Calculated properties

DFT-PBEsol run on HfSe₂ (hafnium(IV) selenide) [Pca2₁] finished: volume of the unit cell (12 atoms) = 266.2 Å³
PET-OMat-S (machine-learned potential) run on Hf1 N2 Ti1 [R3̄m] finished: conventional cell volume (hexagonal axes) = 128.6 Å³, number of atoms in the cell = 12
PBE+U run on As6 Co1 O18 Sn1 [P1] finished: volume of the conventional unit cell (Z = 1) = 437.8 Å³
r2SCAN+rVV10 run on Hf1 Se5 [Cmcm] finished: unit cell volume = 623.8 Å³, number of atoms in the cell = 24
rev-vdW-DF2 run on Ge4 S3 Sn1 Te2 [R3m] finished: conventional cell volume (hexagonal axes) = 722.3 Å³, number of formula units Z = 3
DFT-r2SCAN run on Cu3 Pt1 Zn1 [C2/m] finished: conventional cell volume (Z = 4) = 254.9 Å³, volume per atom = 12.74 Å³
PET-OMAD-S (machine-learned potential) run on Al2 Au1 Zr1 [P4/mmm] finished: unit cell volume = 68.51 Å³, number of formula units Z = 1, volume per atom = 17.13 Å³
PBE+D3(BJ) run on Mo4 S5 Se3 [Pm] finished: volume of the unit cell = 218.5 Å³, number of formula units Z = 1
SOGGA run on Mn3 Mo1 Se4 [P4̄3m] (remark: doubtful) finished: unit-cell volume = 162.9 Å³, number of atoms in the cell = 8
MACE-MPA-0 (machine-learned potential) run on Ga2Al2B3As7 [R3m] finished: unit cell volume (hexagonal axes, 42 atoms) = 809.8 Å³
DFT-PBE run on MgV2H7 [R-3m] finished: unit-cell volume (hexagonal axes) = 183.0 Å³, number of formula units Z = 3
PET-OMat-S (machine-learned potential) run on Mg2 S1 Te1 [I4̄2d] finished: volume of the unit cell = 450.9 Å³, number of atoms in the cell = 16
DFT-r2SCAN run on K3 O6 Pa1 Sn2 [P3̄m1] finished: cell volume V (Z = 1) = 228.6 Å³
r2SCAN+rVV10 run on S4 V1 W1 [P6̄m2] finished: volume of the conventional unit cell = 107.1 Å³, number of atoms in the cell = 6, volume per atom = 17.84 Å³
DFT-r2SCAN run on Pt2 Se1 Te1 [P6̄m2] finished: cell volume = 81.39 Å³, number of atoms in the cell = 4
DFT-r2SCAN run on Cu1 Rh1 Si2 Sr1 [I4̄m2] finished: volume of the conventional unit cell = 176.0 Å³, number of atoms in the cell = 10
DFT-r2SCAN run on In1 La1 S2 [R3̄m] finished: volume of the conventional unit cell (hexagonal axes, Z = 3) = 348.8 Å³
DFT-r2SCAN run on C3 Ge1 Zr4 [P6₃/mmc] finished: unit cell volume (Z = 2) = 237.4 Å³, volume per atom = 14.84 Å³
BLYP run on BaZnOS [Cmcm] finished: unit cell volume (16 atoms) = 337.4 Å³
r2SCAN+rVV10 run on lizardite-1T (Mg₃H₄Si₂O₉) finished: volume of the unit cell (18 atoms) = 175.7 Å³
DFT-r2SCAN run on Cu1 Li3 O3 [P4₂/mnm] finished: cell volume = 267.1 Å³, number of atoms in the cell = 28
vdW-DF2 run on antimonselite (diantimony triselenide) finished: volume of the conventional unit cell = 657.2 Å³, number of atoms in the cell = 20, volume per atom = 32.86 Å³
DFT (LDA) run on CsNa2P [R-3m] finished: cell volume V (hexagonal axes) = 347.6 Å³, number of formula units Z = 3, volume per atom = 28.96 Å³
PBEsol+D3(BJ) run on alpha-plumbic oxide [Pbcn] finished: unit cell volume = 160.4 Å³, number of formula units Z = 4
r2SCAN+U run on Am2 Ba1 Mn2 O7 [I4/mmm] finished: cell volume (Z = 2) = 310.1 Å³
LAK run on As1 In4 P2 Sb1 [R3m] finished: unit-cell volume (hexagonal axes) = 722.2 Å³, number of formula units Z = 3, volume per atom = 30.09 Å³
PBE0-1/3 run on MgAlGaO4 [Cmc21] finished: conventional cell volume = 246.9 Å³, number of formula units Z = 4
DFT-PBEsol run on C1 Cd1 Mo1 Nb1 [P3̄m1] finished: unit cell volume = 118.7 Å³, number of atoms in the cell = 8, volume per atom = 14.84 Å³
HSE06+D3 run on Cd1 Hg4 O5 [C2] finished: conventional cell volume = 309.8 Å³, number of atoms in the cell = 20, volume per atom = 15.49 Å³
MACE-MPA-0 (machine-learned potential) run on Cd5 Se3 Te2 [R3m] finished: cell volume (hexagonal axes) = 983.9 Å³, number of formula units Z = 3
DFT (LDA) run on C3 Hf1 Ta2 [I4/mmm] finished: volume of the unit cell = 133.9 Å³, number of atoms in the cell = 12
DFT-r2SCAN run on Al1 Bi1 O3 [Pmc2₁] finished: unit cell volume (Z = 2) = 119.1 Å³